{"compound": "KPuVBr6", "space_group": "P-31c", "method": "r2SCAN+U", "nearest-neighbour bond length d(V–Br) [angstrom]": 2.67, "nearest-neighbour bond length d(Pu–Br) [angstrom]": 2.89, "nearest-neighbour bond length d(K–Br) [angstrom]": 3.29}
{"compound": "Ba3Ge2Si2", "space_group": "C2/m", "method": "r2SCAN", "nearest-neighbour bond length d(Ge–Si) [angstrom]": 2.36, "nearest-neighbour bond length d(Ba–Si) [angstrom]": 3.39, "nearest-neighbour bond length d(Ba–Ge) [angstrom]": 3.46}
{"compound": "Rb2KNaCl4", "space_group": "Imma", "method": "r2SCAN+rVV10", "nearest-neighbour bond length d(Na–Cl) [angstrom]": 2.92, "nearest-neighbour bond length d(K–Cl) [angstrom]": 3.07, "nearest-neighbour bond length d(Rb–Cl) [angstrom]": 3.18}
{"compound": "SrPd2GaAl", "space_group": "P4/nmm", "method": "r2SCAN", "nearest-neighbour bond length d(Pd–Ga) [angstrom]": 2.53, "nearest-neighbour bond length d(Pd–Al) [angstrom]": 2.57, "nearest-neighbour bond length d(Sr–Pd) [angstrom]": 3.34}
{"compound": "MgCuAg2", "space_group": "I4/mmm", "method": "r2SCAN", "nearest-neighbour bond length d(Cu–Ag) [angstrom]": 2.81, "nearest-neighbour bond length d(Mg–Ag) [angstrom]": 2.81}
{"compound": "Sc2BC2", "space_group": "I4/mmm", "method": "r2SCAN", "nearest-neighbour bond length d(B–C) [angstrom]": 1.48, "nearest-neighbour bond length d(Sc–C) [angstrom]": 2.23}
{"compound": "Ba2MgSnS5", "space_group": "Cmc21", "method": "r2SCAN+rVV10", "nearest-neighbour bond length d(Sn–S) [angstrom]": 2.37, "nearest-neighbour bond length d(Mg–S) [angstrom]": 2.43, "nearest-neighbour bond length d(Ba–S) [angstrom]": 3.05}
{"compound": "CsCl-type MgPd", "method": "r2SCAN", "nearest-neighbour bond length d(Mg–Pd) [angstrom]": 2.73}
{"compound": "Mn2GeC", "space_group": "P6_3/mmc", "method": "r2SCAN", "nearest-neighbour bond length d(Mn–C) [angstrom]": 2.00, "nearest-neighbour bond length d(Mn–Ge) [angstrom]": 2.58}
{"compound": "Sr2Ca2Ga3", "space_group": "C2/m", "method": "r2SCAN", "shortest Ga–Ga bond length [angstrom]": 2.62, "nearest-neighbour bond length d(Ca–Ga) [angstrom]": 3.12, "nearest-neighbour bond length d(Sr–Ga) [angstrom]": 3.25}
{"compound": "PdAu3Zn", "space_group": "P-1", "method": "r2SCAN", "nearest-neighbour bond length d(Pd–Zn) [angstrom]": 2.66, "nearest-neighbour bond length d(Au–Zn) [angstrom]": 2.68}
{"compound": "Mn3NiRh12", "space_group": "P4/mmm", "method": "r2SCAN", "nearest-neighbour bond length d(Ni–Rh) [angstrom]": 2.64, "shortest Rh–Rh bond length [angstrom]": 2.64, "nearest-neighbour bond length d(Mn–Rh) [angstrom]": 2.67}
{"compound": "TlBrF2", "space_group": "C2/m", "method": "r2SCAN+rVV10", "nearest-neighbour bond length d(Tl–F) [angstrom]": 2.20, "nearest-neighbour bond length d(Tl–Br) [angstrom]": 2.68}
{"compound": "BaSr2ZnO4", "space_group": "Cmcm", "method": "r2SCAN", "nearest-neighbour bond length d(Zn–O) [angstrom]": 1.94, "nearest-neighbour bond length d(Sr–O) [angstrom]": 2.46, "nearest-neighbour bond length d(Ba–O) [angstrom]": 2.82}
{"compound": "YCo2ZnGe2", "space_group": "P-3m1", "method": "r2SCAN", "nearest-neighbour bond length d(Co–Ge) [angstrom]": 2.40, "nearest-neighbour bond length d(Co–Zn) [angstrom]": 2.49, "nearest-neighbour bond length d(Y–Ge) [angstrom]": 2.95}
{"compound": "Ba2RhZn", "space_group": "P21/m", "method": "r2SCAN", "nearest-neighbour bond length d(Rh–Zn) [angstrom]": 2.52, "nearest-neighbour bond length d(Ba–Rh) [angstrom]": 3.14}
{"compound": "C7H13Cl2Mo2NO6", "space_group": "P-1", "method": "r2SCAN+rVV10", "nearest-neighbour bond length d(H–O) [angstrom]": 0.98, "nearest-neighbour bond length d(N–H) [angstrom]": 1.03, "nearest-neighbour bond length d(H–C) [angstrom]": 1.08, "nearest-neighbour bond length d(C–O) [angstrom]": 1.42, "nearest-neighbour bond length d(Mo–O) [angstrom]": 1.68, "nearest-neighbour bond length d(H–Cl) [angstrom]": 2.08}
{"compound": "Sc2PdAuGa4", "space_group": "Amm2", "method": "r2SCAN", "shortest Ga–Ga bond length [angstrom]": 2.53, "nearest-neighbour bond length d(Pd–Ga) [angstrom]": 2.55, "nearest-neighbour bond length d(Au–Ga) [angstrom]": 2.60, "nearest-neighbour bond length d(Sc–Pd) [angstrom]": 2.82, "nearest-neighbour bond length d(Sc–Au) [angstrom]": 2.86}
{"compound": "K2HfF6", "space_group": "C2/c", "method": "r2SCAN", "nearest-neighbour bond length d(Hf–F) [angstrom]": 2.04, "nearest-neighbour bond length d(K–F) [angstrom]": 2.68}
{"compound": "CaNi2GeSi", "space_group": "I4mm", "method": "r2SCAN", "nearest-neighbour bond length d(Ni–Si) [angstrom]": 2.28, "nearest-neighbour bond length d(Ni–Ge) [angstrom]": 2.36, "nearest-neighbour bond length d(Ca–Ge) [angstrom]": 3.09}
{"compound": "RaZnS2", "space_group": "Cmcm", "method": "r2SCAN+rVV10", "nearest-neighbour bond length d(Zn–S) [angstrom]": 2.34, "nearest-neighbour bond length d(Ra–S) [angstrom]": 3.24}
{"compound": "Ag2ThCl6", "space_group": "Pnnm", "method": "r2SCAN+rVV10", "nearest-neighbour bond length d(Th–Cl) [angstrom]": 2.70, "nearest-neighbour bond length d(Ag–Cl) [angstrom]": 2.72}
{"compound": "Tl8TeI3Cl3", "space_group": "R-3m", "method": "r2SCAN+rVV10", "nearest-neighbour bond length d(Tl–Cl) [angstrom]": 3.15, "nearest-neighbour bond length d(Tl–Te) [angstrom]": 3.27, "nearest-neighbour bond length d(Tl–I) [angstrom]": 3.44}
{"compound": "BaRuZn2In", "space_group": "P4/mmm", "method": "r2SCAN", "nearest-neighbour bond length d(Ru–Zn) [angstrom]": 2.47, "nearest-neighbour bond length d(Ru–In) [angstrom]": 2.54, "nearest-neighbour bond length d(Ba–In) [angstrom]": 3.50}
{"compound": "HfIr4Sn6", "space_group": "I-42m", "method": "r2SCAN", "nearest-neighbour bond length d(Ir–Sn) [angstrom]": 2.59, "nearest-neighbour bond length d(Hf–Ir) [angstrom]": 3.04}
{"compound": "ZnGa3", "space_group": "P4/mmm", "method": "r2SCAN", "nearest-neighbour bond length d(Zn–Ga) [angstrom]": 2.80, "shortest Ga–Ga bond length [angstrom]": 2.89}
{"compound": "PtSn5", "space_group": "I4/mcm", "method": "r2SCAN", "nearest-neighbour bond length d(Pt–Sn) [angstrom]": 2.83, "shortest Sn–Sn bond length [angstrom]": 3.00}
{"compound": "Bi6ZnO4(AsO4)4", "space_group": "P1", "method": "r2SCAN", "nearest-neighbour bond length d(As–O) [angstrom]": 1.68, "nearest-neighbour bond length d(Zn–O) [angstrom]": 2.00, "nearest-neighbour bond length d(Bi–O) [angstrom]": 2.09}
{"compound": "SrGa2O(BO3)2", "space_group": "R32", "method": "r2SCAN", "nearest-neighbour bond length d(B–O) [angstrom]": 1.37, "nearest-neighbour bond length d(Ga–O) [angstrom]": 1.74, "nearest-neighbour bond length d(Sr–O) [angstrom]": 2.52}
{"compound": "PdPtAuSn", "space_group": "F-43m", "method": "r2SCAN", "nearest-neighbour bond length d(Pd–Au) [angstrom]": 2.80, "nearest-neighbour bond length d(Pd–Sn) [angstrom]": 2.80, "nearest-neighbour bond length d(Pt–Au) [angstrom]": 2.80}
{"compound": "PdCu6Zn", "space_group": "P-6m2", "method": "r2SCAN", "shortest Cu–Cu bond length [angstrom]": 2.53, "nearest-neighbour bond length d(Cu–Zn) [angstrom]": 2.58, "nearest-neighbour bond length d(Pd–Cu) [angstrom]": 2.58}
{"compound": "K3CaF6", "space_group": "P2_1/c", "method": "r2SCAN", "nearest-neighbour bond length d(Ca–F) [angstrom]": 2.22, "nearest-neighbour bond length d(K–F) [angstrom]": 2.59}